Computed values

According to GGA-PBEsol, the Vac_Bi^0 defect in hexagonal Sc3Hf3MnBi2 intermetallic (P-62m, no. 189) (pure-element reservoirs, 27-atom supercell) has a defect formation energy of 3.3 eV.
At the GGA-PBEsol level, a neutral Pd-on-Pt antisite in PtPdGe4 (R-3m) (24-atom cell, from the pure elements) shows a defect formation energy of 0.3 eV.
At the r²SCAN level, the Vac_S^0 defect in tetragonal MgZnS2 (magnesium zinc sulfide) (P-4m2, no. 115) (S-rich chemical potentials) shows a defect formation energy of 4.3 eV.
According to r²SCAN, a neutral N vacancy in ZrTaN3 (Ibca) (N-rich) has a defect formation energy of 3.1 eV.
According to GGA-PBEsol, the Vac_P^0 defect (site 1 of 6) in triclinic Ga5In2P6As (P1, no. 1) (pure-element reservoirs, 42-atom supercell) has a defect formation energy of 2.5 eV.
According to HSE, the Ga_C^0 defect in rhombohedral Ti2GaC (titanium gallium carbide) (R-3m, no. 166) (pure-element reservoirs, 28-atom supercell) (remark: doubtful: it includes the strain energy of another functional's geometry) has a defect formation energy of 5.1 eV.
At the DFT-LDA level, the Se_i^0 defect in tetragonal Ni3GeSe4 (I-42m, no. 121) (pure-element reservoirs, 32-atom supercell) (remark: doubtful: it includes the strain energy of another functional's geometry) shows a defect formation energy of 0.7 eV.
According to r²SCAN, a neutral Si vacancy in Ge5Si11 (P1) (site 1a at 0.37 0.29 0.87, Si-rich) (remark: ends as Ge on Si's site beside a vacancy of Ge) has a defect formation energy of 3.3 eV.
At the GGA-PBEsol level, the Vac_Hf^0 defect (site 3 of 3) in tetragonal Hf5Cu3 intermetallic (P4/mmm, no. 123) (hafnium-rich, 32 atoms/cell) shows a defect formation energy of 3.4 eV.
At the GGA-PBEsol level, the Vac_Ga^0 defect in hexagonal Zr3GaC2 (zirconium gallium carbide) (P63/mmc, no. 194) (Ga-rich chemical potentials) shows a defect formation energy of 2.4 eV.
According to r²SCAN, the Vac_N^0 defect (site 2 of 4) in monoclinic Si2GeN4 (P21/m, no. 11) (pure-element reservoirs, 28-atom supercell) has a defect formation energy of 4.0 eV.
According to GGA-PBEsol, a neutral vanadium-on-W antisite (site 1 of 2) in trigonal W2MoVTe8 (tungsten molybdenum vanadium telluride) (P3m1, no. 156) (pure-element reservoirs, 36-atom supercell) (remark: doubtful: it includes the strain energy of another functional's geometry) has a defect formation energy of -0.6 eV.